DFT results

Mg2HgZnSeTe3 [Pmm2, orthorhombic]; PET-OMat-S (machine-learned potential); min. optical phonon freq. at Γ (imag. as negative) 21.77 cm⁻¹